Simulation summary

r²SCAN+D4 predicts that S [#14] (-1% (010) biaxial strain) has a computed E_gap of 2.5 eV. When unstrained S (Fddd) is measured, the band gap is 2.65 eV (direct).